Simulation summary

DFT-r2SCAN predicts that Co2CrTe6 in R3 has an elastic constant (C11) of 87.3 GPa, an elastic constant (C12) of 28.3 GPa, an elastic constant (C13) of 46.4 GPa, an elastic constant (C33) of 96.6 GPa and an elastic constant (C44) of 24.4 GPa. As measured, YFe2 (Fd-3m) has an ordered moment of 1.77 μB (cubic, for Fe, from net magnetization and neutron Y moment). vdW-DF2 predicts that MgCu2-type YFe2 has a spin moment of Y of 0.34 μB and a spin moment of Fe of 2.02 μB.